WC run on beta-Li3N, under uniaxial strain of -1.5% in the [1-100] direction finished: calculated band gap = 1.24 eV; vs measured: unstrained Li3N (P6/mmm): band gap = 2.2 eV (300 K)